Calculated properties

TaVAl₆ (space group Cmmm); PBE; unit cell volume (Z = 2) 247.3 Å³